DFT results

[r2SCAN] rhombohedral B2MgO6Pt in No. 148: calculated band gap Eg = 2.8 eV
[r2SCAN shifted to the HSE06 gap] alpha-rubidium azide: static refractive index n(0) = 1.71, high-frequency dielectric constant = 2.94, real part of the complex refractive index at 589 nm = 1.75, static electronic birefringence = 0.370, refractive-index anisotropy at 589 nm = 0.408, Abbe coefficient = 28
[r2SCAN shifted to the HSE06 gap] cubic CdO12Pu3Tl4 in No. 229: static refractive index n(0) = 2.60, high-frequency dielectric constant = 6.78, real part of the complex refractive index at 589 nm = 3.57, absorption threshold for vertical transitions at α = 1 μm⁻¹ = 1.97 eV, calculated offset of the absorption onset above the band gap = 0.10 eV, absorption threshold for vertical transitions at α = 10 μm⁻¹ = 2.01 eV
[r2SCAN] Mg2CoSi2 in C2/m: elastic modulus c44 = 38.3 GPa, elastic modulus c55 = 70.4 GPa, elastic modulus c66 = 53.8 GPa, elastic modulus c15 = 3.2 GPa, elastic modulus c25 = 10.3 GPa, elastic modulus c35 = -1.3 GPa
[r2SCAN] rhombohedral BeCl6GeNa2 in No. 146: hole polaron coupling constant α = 12, electron Fröhlich coupling constant = 5.8
[r2SCAN + SOC] α-lithium aluminum hydride, n-type conduction: Seebeck coefficient S at T = 600 K and doping concentration 1e+18 cm⁻³ = -658 uV/K, Seebeck coefficient S at T = 600 K and doping concentration 1e+19 cm⁻³ = -461 uV/K, Seebeck coefficient S at T = 600 K and doping concentration 1e+20 cm⁻³ = -272 uV/K, Seebeck coefficient S at T = 600 K and doping concentration 1e+21 cm⁻³ = -121 uV/K
[HSE06 + SOC] interface of Si1−xGex (x = 0.46875) with Si1−xGex (x = 0.59375) grown on Ge(001): conduction band lineup (Si0.40625Ge0.59375 measured from Si0.53125Ge0.46875) = 0.129 eV, valence band lineup (Si0.53125Ge0.46875 measured from Si0.40625Ge0.59375) = -0.065 eV, calculated bandgap of Si0.53125Ge0.46875 = 0.646 eV, calculated bandgap of Si0.40625Ge0.59375 = 0.710 eV
[r2SCAN+rVV10] cinnabar mercury telluride: average Bader charge of Hg = 0.16 e, average Bader charge of Te = -0.16 e
[r2SCAN] monoclinic O7Si2TbY in No. 5 (remark: 4f levels left out): distance to the convex hull = 2 meV/atom, mass per unit volume = 4.79 g/cm3
[r2SCAN] tetragonal LaRu2Y2 in No. 127: number of electrons in occupied 5d states per La atom = 2.3, La 5d-band center vs. EF (occupied states) = -2.00 eV, number of electrons in occupied 4f states per La atom = 0.2, La 4f-band center vs. EF (occupied states) = -1.35 eV, number of electrons in occupied 4d states per Y atom = 1.9, Y 4d-band center vs. EF (occupied states) = -2.06 eV
[r2SCANh] ReO3-type scandium fluoride: orientation-averaged shear modulus G = 44.5 GPa, isotropic Young's modulus = 116 GPa, ν_iso = 0.307, C11 = 263 GPa, C12 = 19.2 GPa, C13 = 19.2 GPa
[r2SCAN+U] orthorhombic Cd2CrF8Li in No. 65: mean local plus induced spin moment per Cr atom = 3 μ_B
[PET-OMAD-S (machine-learned potential)] MgGa2PbN4 in I-42m (remark: without LO-TO splitting): highest phonon wavenumber at q = 0 (without LO–TO splitting) = 592 cm⁻¹
[PBEsol] Rb2Mg2H4ClF in I4/mmm: calculated band gap Eg = 1.9 eV
[r2SCAN+D3] monoclinic titanium trisulfide in No. 11: layer exfoliation energy = 26.1 meV Å⁻², E_exf (no vdW term) = 4.7 meV Å⁻²
[SCAN] rhombohedral AlB6N4P3 in No. 160 (remark: doubtful: the gap is so narrow that the bands may be crossed or inverted): calculated Eg^dir = 1.326 eV